With r2SCAN+rVV10, we obtain for Ba₂SrCaSb₂O (space group No. 71) (temperature: 300 K) a median group velocity of heat-carrying phonons along the direction of highest thermal conductivity of 1.7 km/s and a median lifetime of heat-carrying phonons along the direction of highest thermal conductivity of 8.3 ps. Calculations on chromium silicon tritelluride (CrSiTe₃) (space group No. 148) (temperature: 600 K) with r2SCAN+rVV10 yield a median group velocity of heat-carrying phonons along the direction of highest thermal conductivity of 1.8 km/s and a median lifetime of heat-carrying phonons along the direction of highest thermal conductivity of 20 ps. Calculations on CaSiTeO₆ (space group No. 149) (temperature: 600 K) with r²SCAN yield a median group velocity of heat-carrying phonons along the direction of highest thermal conductivity of 3.1 km/s and a median lifetime of heat-carrying phonons along the direction of highest thermal conductivity of 4.5 ps. With r2SCAN+rVV10, we obtain for TaO₂I (space group No. 63) (temperature: 600 K) a median velocity of phonons carrying heat along the worst-conducting direction of 1.4 km/s and a median lifetime of heat-carrying phonons along the direction of lowest thermal conductivity of 54 ps.